When tetragonal Al4 Bi1 Sb3 (I-42m) is calculated with DFT (r2SCAN), the magnetic moment is 0.00 μB per atom.
When hexagonal Bi1 O19 Ta7 (P6322) is calculated with DFT (r2SCAN), the nearest neighbours (Ta–O) is 1.91 Å and the nearest neighbours (Bi–O) is 2.42 Å.
When C18H18Eu2N2O22 (P-1) is calculated with r2SCAN+rVV10, the electron mass within layers is 18 m_e, the electron density of states mass is 8.8 m_e, the effective density of conduction states at 300 K is 6.5e+20 per cm³, the distance to the next conduction band of its spin is 0.00 eV, the distance to the conduction bottom of the other spin is 2.51 eV and the hole mass is 9.0 m_e.
When monoclinic Br4 Cl2 Hf1 K2 (C2/m) is calculated with r2SCAN+rVV10, the energy above hull is 6 meV/atom, the cohesive energy is 3.88 eV/atom, the density is 3.97 g/cm³ and the formation energy with spin-orbit coupling is -1.984 eV/atom.
When orthorhombic Ca3 Co2 La1 N4 Ni2 (Cmm2) (double counting: fixed, bands: r2scan, kelvin: 600) is calculated with r2SCAN+DMFT at 600 K with a fixed double counting, the magnetic ions' share of the states at the poorer edge of the gap by DMFT, taken as 0 if there is no gap or a wide band sets it is 0.00 %.
When tetragonal Cd1 Nb1 Ni6 (P4/mmm) is calculated with hybrid DFT (HSE06), the formation energy is -0.07 eV per atom.
When Pd_i migration in zinc-blende GaSb (F-43m) (neutral charge state) is calculated with DFT (r2SCAN), the migration barrier (in all three dimensions) is 0.35 eV.
We ran optB86b-vdW on Pb4ZnCuO6 (C2/m) (remark: doubtful: it includes the strain energy of another functional's geometry) and found that its formation energy is -1.09 eV per atom.
When the (100) facet of orthorhombic Co2 Fe1 Sn3 (Pmma) is calculated with DFT (r2SCAN), the work function is 4.14 eV.
When C24H32CuN8O4S2 (P-1) is calculated with r2SCAN+rVV10, the nearest neighbours (N–H) is 1.02 Å, the nearest neighbours (H–C) is 1.08 Å, the nearest neighbours (N–C) is 1.17 Å, the nearest neighbours (C–O) is 1.23 Å, the nearest neighbours (C–S) is 1.62 Å and the nearest neighbours (N–Cu) is 1.95 Å.
We ran DFT (r2SCAN) on orthorhombic ordered SnTe0.2S0.8 (Pnma) and found that its formation energy is -0.42 eV per atom.
When an indium-on-tin substitution in orthorhombic Al4 O7 Sn1 (Pmn21) is calculated with hybrid DFT (HSE06), the transition level above valence band (+1/0) is 1.01 eV, the transition level below conduction band (+1/0) is 3.66 eV, the transition level above valence band (0/-1) is 2.36 eV and the transition level below conduction band (0/-1) is 2.31 eV.
We ran DFT (r2SCAN) on CsRbTc2O8 (R-3m) and found that its energy above hull is 19 meV/atom, its cohesive energy is 4.89 eV/atom and its density is 3.79 g/cm³.
We ran DFT (r2SCAN) on monoclinic Mg1 Na2 Pu1 S4 (P2/m) and found that its mean Bader basin volume (Na) is 9.2 Å³, its mean Bader basin volume (Mg) is 6.0 Å³, its mean Bader basin volume (Pu) is 18.5 Å³ and its mean Bader basin volume (S) is 32.3 Å³.
When Sr2SbH (P4/mmm) (donors: 5, acceptors: 5, bias: 0.3, permittivity: 16.5) is calculated with HSE06 with spin-orbit coupling, the calculated excess of its least direct gap over that gap is 0.53 eV and the density-of-states mass of the n side's electrons is 0.38 mₑ.
We ran DFT-PBEsol on cubic Eu1 Ir2 (Fd-3m) and found that its electron phonon coupling lambda (carriers by spin, minority) is 0.56 and its transport electron phonon coupling (carriers by spin, minority) is 0.59.
When monoclinic Ni3 Pd2 Pt3 (C2/m) is calculated with DFT (r2SCAN), the states at the Fermi level per eV per atom of its element (Ni 3d) is 0.69, the states at the Fermi level per eV per atom of its element (Pd 4d) is 0.63 and the states at the Fermi level per eV per atom of its element (Pt 5d) is 0.67.
We ran r2SCAN+SOC on OsSi2 (C2/m) (remark: The undoped crystal's own electrons and holes change the coefficient by 10 μV/K or more up to 10²⁰ per cm³ at 300 K, up to 10²⁰ at 600 K and up to 10²¹ at 900 K, and the second set's often at heavier doping and lower temperature too. Those values hang on the overlap, and on giving electrons and holes the same relaxation time. HSE06 gives these bands a gap of 0.24 eV) and found that its undoped conductivity over relaxation time (third, 300 K) is 6.9 ×10¹⁸ per Ω m s, its undoped conductivity over relaxation time (third, 600 K) is 9.7 ×10¹⁸ per Ω m s and its undoped conductivity over relaxation time (third, 900 K) is 13 ×10¹⁸ per Ω m s.
When monoclinic Cu4 La3 Pd2 (C2/m) is calculated with DFT (r2SCAN), the states at the Fermi level is 0.67 per eV per atom.
We ran DFT (r2SCAN) on rhombohedral Au3 Mg4 (R-3m) and found that its wavelength (dip in reflectance) is 600 nm and its reflectance (dip in reflectance) is 71 %.
We ran r2SCAN+D4 on a neutral native phosphorus interstitial in orthorhombic Ga6 P1 Sb5 (Pmm2) (simulation box of 24 atoms) and found that its calculated widest gap near the Fermi level is 0.435 eV and its calculated gap between filled and empty levels is 0.000 eV.
When tetragonal Br4 Cl2 Ir1 Rb2 (I4/mmm) (cell parameters taken from Cs2IrCl2Br4) is calculated with BLYP (remark: doubtful: the smearing may have much effect on the result), the density of states within about 0.2 eV of the Fermi level is 0.984 states/eV per atom, the spin polarisation near the Fermi level is -38.77 % and the largest spin moment on one atom is 0.381 μB.
When tetragonal Al1 Mg1 Sc1 Se4 (P4122) is calculated with hybrid DFT (HSE06), the calculated band gap is 1.48 eV.
We ran DFT (r2SCAN) on a copper-on-silver substitution in triclinic Ag2 Mg13 (P-1) (sublattice concentration 1/6) (remark: doubtful: the k-mesh, or the interpolation on it, may be too coarse) and found that its lattice constant a is 5.894 Å, its lattice constant b is 7.658 Å and its lattice constant c is 7.788 Å.